{"formula": "barium tetragermanate-type BaO9Si4", "sg": "P321, #150", "case": "Si_i defect", "xc": "r2SCAN with HSE06 band edges", "emission linewidth at 300 K for hole capture by the +3 charge state [eV]": 1.03}
{"formula": "rhombohedral Ca3SiO5", "sg": "R3m", "case": "electrons", "xc": "r2SCAN+SOC", "absolute Seebeck coefficient S(T = 300 K) at doping level N = 1e+18 cm⁻³ [μV/K]": -401, "absolute Seebeck coefficient S(T = 300 K) at doping level N = 1e+19 cm⁻³ [μV/K]": -211, "absolute Seebeck coefficient S(T = 300 K) at doping level N = 1e+20 cm⁻³ [μV/K]": -68}
{"formula": "Ba3RhO5", "sg": "P4/mbm", "xc": "DFT-r2SCAN", "magnetic Curie temperature [K]": 39, "magnetic ordering temperature in the mean-field approximation [K]": 50, "asymptotic Curie temperature [K]": 50, "total magnon bandwidth W_mag [meV]": 17, "spin wave stiffness parameter D_sw [meV Å²]": 55, "exchange stiffness [pJ/m]": 0.41}
{"formula": "tetragonal Cu2InS4Zn", "sg": "I-42m, #121", "xc": "DFT-r2SCAN", "heat of formation [eV/atom]": -0.63}